Calculated properties

CGeSi$_{2}$ (space group #25) by GGA-PBEsol → unit cell volume (Z = 1) 61.96 Å³, volume per atom 15.49 Å³
Fe$_{5}$GeV$_{4}$ (space group #123) by r²SCAN (remark: doubtful) → conventional cell volume (10 atoms) 125.4 Å³, volume per atom 12.54 Å³
K2AgFeF6 (space group Fm-3m) by GGA-PBE (remark: not the ground state) → cell volume V 667.0 Å³, number of formula units Z 4
As$_{2}$MoV (space group #187) by GGA-PBE → unit-cell volume (8 atoms) 127.5 Å³, volume per atom 15.93 Å³
TaTi (space group #74) by LAK → unit cell volume (8 atoms) 147.7 Å³
orthorhombic cadmium stannate by MS2 → unit-cell volume 178.2 Å³, number of atoms in the cell 14
Cd$_{2}$Mg$_{6}$S$_{7}$Se (space group #115) by r²SCAN → cell volume 379.7 Å³, number of atoms in the cell 16
BGaInP$_{3}$ (space group #156) by GGA-PBEsol → volume of the conventional unit cell (6 atoms) 112.6 Å³, volume per atom 18.77 Å³
Ge$_{5}$Ir$_{2}$ (space group #15) by r²SCAN → unit cell volume 473.2 Å³, number of atoms in the cell 28
KSbSiS4 (space group P21/c) by r²SCAN+rVV10 → unit cell volume (28 atoms) 713.4 Å³, volume per atom 25.48 Å³
CaP$_{2}$Rh$_{3}$ (space group #12) by r²SCAN → volume of the conventional unit cell 555.1 Å³, number of atoms in the cell 36, volume per atom 15.42 Å³
Zr4Ge2CN (space group P-3m1) by DFT-LDA → cell volume V (Z = 1) 123.6 Å³, volume per atom 15.45 Å³
HgSeTeZn (space group #31) by r²SCAN+SOC → cell volume V 227.2 Å³, number of formula units Z 2
In$_{3}$SbSe$_{6}$ (space group #11) by GGA-PBEsol → unit cell volume (Z = 2) 524.7 Å³, volume per atom 26.24 Å³
WV₂ReS₈ (space group Pmm2) by r²SCAN+D3(BJ) → cell volume (Z = 1) 207.2 Å³
Li4Au2BiSb (space group Amm2) by r²SCAN → cell volume 331.0 Å³, number of formula units Z 2, volume per atom 20.69 Å³
BaFScSe$_{2}$ (space group #123) by PET-MAD-S 1.6 (machine-learned potential) → unit-cell volume 120.4 Å³, number of atoms in the cell 5, volume per atom 24.07 Å³
MoO$_{3}$W (space group #161) by HSE → unit cell volume (hexagonal axes, 30 atoms) 310.2 Å³, volume per atom 10.34 Å³
PbPaCl6 (space group C2/m) by r²SCAN+rVV10 → cell volume (16 atoms) 499.2 Å³
Mo$_{2}$Ta (space group #139) by GGA-PBE → volume of the conventional unit cell (Z = 2) 99.19 Å³
HfO$_{2}$ (hafnium oxide) (space group #137) by PET-OMAD-S+D3(BJ) (machine-learned potential) → conventional cell volume (6 atoms) 63.96 Å³
Zr2PtNiGe2 (space group R3m) by SCAN+rVV10 → cell volume (hexagonal axes, Z = 3) 320.3 Å³
BiPd (space group #194) by PET-MAD-S 1.6 (machine-learned potential) → unit cell volume 90.54 Å³, number of atoms in the cell 4
BN$_{2}$Sc (space group #156) by PET-OMAD-S (machine-learned potential) → unit cell volume (4 atoms) 39.94 Å³